Computed values

- Al4N3Sb (P-4m2): DFT (r2SCAN) unit cell volume 114.1 Å³, number of formula units Z 1, volume per atom 14.27 Å³
- InGaY4Sb6 (Cm): DFT (PBEsol) unit cell volume 805.4 Å³, number of formula units Z 2, volume per atom 33.56 Å³